Formula & Symmetry & Case & Method & Superconducting temperature by anisotropic Eliashberg theory in r2SCAN, with any correction for spin-orbit coupling [K] \\
\hline
Ti8CN3 & Cmmm, No. 65 & spin-orbit: if heavy & anisotropic Eliashberg theory in r2SCAN & 0.0 \\
Zr2BS & P6_3/mmc, No. 194 & - & anisotropic Eliashberg theory in r2SCAN & 0.4 \\